YRh₃Si₂ (space group Imma, orthorhombic); r²SCAN; rms atomic displacement of yttrium per Cartesian direction at 298 K 0.084 angstrom; rms atomic displacement of rhodium per Cartesian direction at 298 K 0.072 angstrom; rms atomic displacement of silicon per Cartesian direction at 298 K 0.073 angstrom
ordered Rb₀.₅K₀.₅TlO (space group Cm, monoclinic); r²SCAN; rms atomic displacement of rubidium per Cartesian direction at 298 K 0.138 angstrom; rms atomic displacement of potassium per Cartesian direction at 298 K 0.148 angstrom; rms atomic displacement of thallium per Cartesian direction at 298 K 0.129 angstrom; rms atomic displacement of oxygen per Cartesian direction at 298 K 0.136 angstrom
octalithium plumbate (space group R-3, rhombohedral); r²SCAN; rms atomic displacement of lithium per Cartesian direction at 298 K 0.113 angstrom; rms atomic displacement of lead per Cartesian direction at 298 K 0.063 angstrom; rms atomic displacement of oxygen per Cartesian direction at 298 K 0.085 angstrom
CrZrO4 (space group P2/c); r²SCAN+U; rms atomic displacement of chromium per Cartesian direction at 298 K 0.057 angstrom; rms atomic displacement of zirconium per Cartesian direction at 298 K 0.059 angstrom; rms atomic displacement of oxygen per Cartesian direction at 298 K 0.069 angstrom